With hybrid DFT (HSE06), we obtain for Cd4HgSSe4 (R3m) (+1.6% biaxial strain in the (0001) plane) a lowest Γ-point phonon frequency excluding acoustic modes (imaginary reported as negative) of 22.63 1/cm.
With DFT (r2SCAN), we obtain for YHfPd2 (R-3m) a σ_abs/V for a small spherical nanoparticle in water at λ = 400–700 nm of 22 μm²/μm³ and a σ_abs/V for a small spherical nanoparticle in water at λ = 700–1350 nm of 6.1 μm²/μm³.